Computed values

We ran DFT-r2SCAN on ordered Hf$_{0.5}$Ti$_{0.5}$O$_{2}$ in R-3m, #166 and found that its volume of the unit cell (hexagonal axes, 18 atoms) is 179.0 Å³ and its volume per atom is 9.946 Å³.
When Ir2CoNiAl4 in P4mm is calculated with DFT-HSE06, the unit cell volume is 100.9 Å³ and the number of atoms in the cell is 8.
We ran DFT-r2SCAN on Al$_{5}$FeNbV in I4mm, #107 and found that its unit-cell volume is 234.9 Å³, its number of atoms in the cell is 16 and its volume per atom is 14.68 Å³.
We ran r2SCAN+U on F$_{5}$MoSn in C2/c, #15 and found that its volume of the unit cell is 425.6 Å³ and its number of formula units Z is 4.
We ran DFT-r2SCAN on Cu$_{3}$S$_{2}$Tl in C2/m, #12 and found that its unit cell volume (Z = 4) is 431.8 Å³.
When Co$_{4}$CrZr in F-43m, #216 is calculated with DFT-r2SCAN, the unit cell volume is 316.1 Å³, the number of formula units Z is 4 and the volume per atom is 13.17 Å³.
When SnSi2Ge2 in Cm is calculated with DFT-PBEsol, the conventional cell volume is 472.8 Å³ and the number of formula units Z is 4.
When Al$_{2}$As$_{2}$InP in I-4m2, #119 is calculated with PET-MAD-S 1.6 (machine-learned potential), the unit cell volume (Z = 2) is 285.3 Å³.
When AuC$_{2}$Cs in P4/mmm, #123 is calculated with DFT (LDA), the unit-cell volume (4 atoms) is 108.8 Å³ and the volume per atom is 27.20 Å³.
We ran DFT-PBE on FeAs2P2 in C2/c and found that its unit cell volume (Z = 4) is 333.4 Å³.
When Co$_{3}$Fe$_{13}$ in Amm2, #38 is calculated with DFT-r2SCAN, the unit cell volume is 369.0 Å³ and the number of formula units Z is 2.
When ordered In$_{1.5}$Al$_{0.5}$Se$_{3}$ in Cm, #8 is calculated with r2SCAN+rVV10, the volume of the unit cell (20 atoms) is 543.0 Å³.